According to r2SCAN+U+rVV10, RbFe2Cl8 in C2/m has an electrons per atom (filled shells, Rb 4p) of 6.0, a band centre from the Fermi level (filled shells, Rb 4p) of -8.64 eV, an electrons per atom (filled shells, Fe 3d) of 5.8, a band centre from the Fermi level (filled shells, Fe 3d) of -5.33 eV, an electrons per atom (filled shells, Cl 3p) of 5.5 and a band centre from the Fermi level (filled shells, Cl 3p) of -1.56 eV.
At the r2SCAN+U level, Co2O(AsO4) in Pnnm shows an electrons per atom (filled shells, O 2p) of 5.0 and a band centre from the valence band top (filled shells, O 2p) of -4.02 eV.
According to DFT-r2SCAN, Ni2IrCu2Zn2 in C2/m has an electrons per atom (filled shells, Ni 3d) of 8.9, a band centre from the Fermi level (filled shells, Ni 3d) of -1.81 eV, an electrons per atom (filled shells, Ir 5d) of 8.4, a band centre from the Fermi level (filled shells, Ir 5d) of -3.01 eV, an electrons per atom (filled shells, Cu 3d) of 9.8 and a band centre from the Fermi level (filled shells, Cu 3d) of -3.19 eV.
At the DFT-r2SCAN level, Cu5AlP in P4/mmm shows an electrons per atom (filled shells, Cu 3d) of 9.7, a band centre from the Fermi level (filled shells, Cu 3d) of -3.56 eV, an electrons per atom (filled shells, Al 3p) of 2.9, a band centre from the Fermi level (filled shells, Al 3p) of -3.77 eV, an electrons per atom (filled shells, P 3p) of 4.3 and a band centre from the Fermi level (filled shells, P 3p) of -4.87 eV.